Computed values

When a dilute Si solute in YMg$_{2}$Cu$_{9}$ [#194] is calculated with r²SCAN (remark: it replaces Cu; with a chemical potential of -0.1 eV for the replaced atom), the heat of solution from its element is -0.82 eV. When the dilute Ti$_{\mathrm{Mn}}$ defect in AlB2-type MnB$_{2}$ is calculated with r²SCAN (remark: with a chemical potential of -0.86 eV for the replaced atom), the heat of solution from its element is -2.44 eV.